formula; symmetry; theory; Eg (r2SCAN+SOC) [eV]
BiFI2; No. 71; r2SCAN + spin-orbit coupling; 1.68
Al2Br8Ca; No. 12; r2SCAN + spin-orbit coupling; 4.56
Mo2SeTe3; No. 187; r2SCAN + spin-orbit coupling; 0.22
C12H12BiBr3N2; No. 2; r2SCAN + spin-orbit coupling; 2.95
C13H8AuN3S2; No. 5; r2SCAN + spin-orbit coupling; 2.28
Co2O4Sr; No. 11; r2SCAN + spin-orbit coupling; 0.63
K2PtSTe; No. 44; r2SCAN + spin-orbit coupling; 1.13
C10H12O4N2; No. 2; r2SCAN + spin-orbit coupling; 4.42